Calculated properties

Cd6ZnHgS6Te2 in P1 by LC-ωPBE (remark: doubtful: it includes the strain energy of another functional's geometry) → energy of mixing from Cd3ZnS3Te and Cd3HgS3Te in the Cm structure -1.176 meV/atom